First-principles data

With r2SCAN meta-GGA, we obtain for Nd3MnAlS7 (P6_3, no. 173) an electron eff. mass (ab plane) of 6.5 m0 and a me* along c of 1.6 m0. With r2SCAN+U, we obtain for SrLaCoFeO6 (Cm, no. 8) a mean Sr on-site force constant of 122 N/m, a mean La on-site force constant of 142 N/m, a mean Co on-site force constant of 416 N/m, a mean Fe on-site force constant of 259 N/m and a mean O on-site force constant of 146 N/m.